Computed values

triclinic Co8P8Te5Se3 (space group No. 1), (001) plane strained biaxially by -3%
functional: HSE06
computed electronic band gap: 1.11 eV